Simulation summary

## MgCd2O3 in Cc
r2SCAN+SOC results
remark: The undoped crystal's own electrons and holes change the coefficient by 10 μV/K or more up to 10¹⁸ per cm³ at 900 K, and the second set's often at heavier doping and lower temperature too. Those values hang on the gap, and on giving electrons and holes the same relaxation time. r2SCAN usually makes a gap too narrow. HSE06 gives these bands a gap of 2.01 eV
undoped conductivity over relaxation time (600 K): 0.00036 ×10¹⁸ per Ω m s
undoped conductivity over relaxation time (900 K): 0.020 ×10¹⁸ per Ω m s